At the r²SCAN+U level, K2MnCl6 (Fm-3m) shows a calculated smallest direct band-gap energy Eg,dir of 1.11 eV.

According to DFT (PBEsol), PbGe2C3 (P3m1) (remark: doubtful) has an εs of 14.7.